SnPt2MoS8 (P2/m); LDA; D(E) averaged from about 0.4 eV below to about 0.4 eV above EF: 0.311 states/eV per atom